Task: estimate the r2SCAN+rVV10 result for a Fm3̄m InTe(110)/I4̄2d CuAlTe₂(110) stack (remark: this method failed a lab check: work of separation).
Answer: ideal work of separation (W_sep) 0.671 J m-2

Q: What does rVV10 give for a free-standing 2D crystal of rhombohedral nickel iodide NiI₃ (space group #148) (1 layer)?
A: The cleavage energy E_cl is 0.35 J m-2.

Q: What does r2SCAN give for K3U2TiS6 (space group C2/m)?
A: The D(E_F) with spin-orbit interaction is 0.29 per eV per atom.

Q: What does optPBE-vdW give for a Sn-on-C substitution in orthorhombic Si₄CGe₃ (space group #25) (1 in 4) (remark: doubtful: it includes the strain energy of another functional's geometry)?
A: The substitution energy E_sub is -0.53 eV.